ZnMn3Nb2O9 (space group P3c1) by r2SCAN+U shifted to the HSE06 gap => long-wavelength index of refraction 2.17, optical permittivity ε<sub>opt</sub> 4.69, refractive index n (λ = 589 nm) 2.24, Δn (long-wavelength limit) 0.108, 589 nm birefringence 0.123, Abbe number 20
V2Ni9Pd (space group P4/mmm) by r2SCAN meta-GGA => ⟨V<sub>Bader</sub>⟩(V) 9.0 Å3, ⟨V<sub>Bader</sub>⟩(Ni) 11.2 Å3, ⟨V<sub>Bader</sub>⟩(Pd) 14.7 Å3